Simulation summary

Task: estimate the r2SCAN + SOC result for IrP3O9 (P-1).
Answer: magnitude of the valence-band spin splitting 0.00 meV, coefficient α of the SOC-induced valence-band spin splitting 0.00 eV Å, spin splitting Δ_CB 0.00 meV and SOC-induced spin-splitting parameter α (conduction band) 0.00 eV Å

Q: What does r2SCAN + SOC give for Li2AgLaBr6 (R3)?
A: The magnitude of the valence-band spin splitting is 59 meV and the spin splitting Δ_CB is 14 meV.

Task: estimate the r2SCAN + SOC result for hexagonal O2 Sc2 Se1 (P63/mmc).
Answer: magnitude of the valence-band spin splitting 0.00 meV, coefficient α of the SOC-induced valence-band spin splitting 0.00 eV Å, spin splitting Δ_CB 0.00 meV and SOC-induced spin-splitting parameter α (conduction band) 0.00 eV Å

Task: estimate the r2SCAN + SOC result for triclinic C24H32Lu2O22 (P-1).
Answer: magnitude of the valence-band spin splitting 0.00 meV, coefficient α of the SOC-induced valence-band spin splitting 0.00 eV Å, spin splitting Δ_CB 0.00 meV and SOC-induced spin-splitting parameter α (conduction band) 0.00 eV Å

Task: estimate the r2SCAN + SOC result for orthorhombic F5 V1 (Pnma).
Answer: magnitude of the valence-band spin splitting 0.00 meV, coefficient α of the SOC-induced valence-band spin splitting 0.00 eV Å, spin splitting Δ_CB 0.00 meV and SOC-induced spin-splitting parameter α (conduction band) 0.00 eV Å

Task: estimate the r2SCAN + SOC result for trigonal Br6 Li1 Rh1 Tl2 (P-3m1).
Answer: magnitude of the valence-band spin splitting 0.00 meV, coefficient α of the SOC-induced valence-band spin splitting 0.00 eV Å, spin splitting Δ_CB 0.00 meV and SOC-induced spin-splitting parameter α (conduction band) 0.00 eV Å

Q: What does r2SCAN + SOC give for orthorhombic Cd3 S2 Te1 (Fdd2)?
A: The magnitude of the valence-band spin splitting is 0.00 meV, the coefficient α of the SOC-induced valence-band spin splitting is 0.09 eV Å and the spin splitting Δ_CB is 0.00 meV.

Task: estimate the r2SCAN + SOC result for rhombohedral Ag1 Al1 O2 (R3m).
Answer: magnitude of the valence-band spin splitting 38 meV, coefficient α of the SOC-induced valence-band spin splitting 0.22 eV Å and spin splitting Δ_CB 0.00 meV

Q: What does r2SCAN + SOC give for trigonal Hf1 O8 P2 Sr1 (P-3)?
A: The magnitude of the valence-band spin splitting is 0.00 meV, the coefficient α of the SOC-induced valence-band spin splitting is 0.00 eV Å, the spin splitting Δ_CB is 0.00 meV and the SOC-induced spin-splitting parameter α (conduction band) is 0.00 eV Å.

Q: What does r2SCAN + SOC give for orthorhombic C1 Cu1 Na5 O5 (Pmm2)?
A: The magnitude of the valence-band spin splitting is 0.00 meV and the spin splitting Δ_CB is 0.00 meV.